Simulation summary

formula; space group; functional; result
PbYb2AlF9; P-1; r²SCAN; local magnetic moment on Pb -0.04 Bohr magnetons
LiCuPu2O2Se2; P-4m2; r²SCAN; local magnetic moment on Pu 4.36 Bohr magnetons
CsRu2O8; R-3m; r²SCAN; local magnetic moment on Ru 0.20 Bohr magnetons
filled skutterudite EuFe4P12; -; r²SCAN; "local magnetic moment on Eu 6.61 Bohr magnetons; local magnetic moment on Fe -0.41 Bohr magnetons"
Co3B; Cmcm; r²SCAN; local magnetic moment on B -0.08 Bohr magnetons
Ce2Hf2O7; Fd-3m; r2SCAN+U; local magnetic moment on Ce 0.93 Bohr magnetons
Y2Co3Al; P63/mmc; r²SCAN; "local magnetic moment on Y -0.21 Bohr magnetons; local magnetic moment on Co 1.73 Bohr magnetons"
Y2Fe17N3; P63/mmc; r²SCAN; local magnetic moment on N 0.03 Bohr magnetons
AgMnIn2Se4; Fmm2; r2SCAN+rVV10; local magnetic moment on Mn 4.26 Bohr magnetons
ScHf4Co5; P4/mmm; r²SCAN; local magnetic moment on Sc -0.27 Bohr magnetons
C16H30NiO6; P-1; r2SCAN+rVV10; local magnetic moment on Ni 1.65 Bohr magnetons
Cs2MnI5; P4/mmm; r2SCAN+U+rVV10; local magnetic moment on Mn 4.39 Bohr magnetons
LiMn2TiO6; P1; r2SCAN+U; local magnetic moment on Ti 0.05 Bohr magnetons
K2AgPuCl8; P2/m; r2SCAN+rVV10; "local magnetic moment on Ag -0.38 Bohr magnetons; local magnetic moment on Pu 3.83 Bohr magnetons"
NaTl2NpCl6; C2/m; r2SCAN+U; local magnetic moment on Np 3.69 Bohr magnetons
americium oxychloride (AmOCl); P4/nmm; r²SCAN; "local magnetic moment on Am 5.44 Bohr magnetons; local magnetic moment on O -0.07 Bohr magnetons"
CuRh(SO4)2; C2/m; r²SCAN; "local magnetic moment on Cu 0.30 Bohr magnetons; local magnetic moment on Rh -0.27 Bohr magnetons"
Cs5V2Cl12; P-1; r2SCAN+U+rVV10; local magnetic moment on V 1.41 Bohr magnetons
Eu4OI6; P63mc; r2SCAN+rVV10; local magnetic moment on O -0.09 Bohr magnetons
C16H28CuN4O14; P-1; r2SCAN+rVV10; local magnetic moment on Cu 0.70 Bohr magnetons
RbScPuCl6; P-31c; r2SCAN+U; "local magnetic moment on Sc 0.16 Bohr magnetons; local magnetic moment on Pu 5.32 Bohr magnetons"
Fe2Pd; Fd-3m; r²SCAN; "local magnetic moment on Fe 2.91 Bohr magnetons; local magnetic moment on Pd 0.35 Bohr magnetons"
Sr3Mn2CmO8; Amm2; r2SCAN+U; Cm magnetic moment -6.43 Bohr magnetons
LaMnO4; P21/c; r2SCAN+U; local magnetic moment on Mn 1.55 Bohr magnetons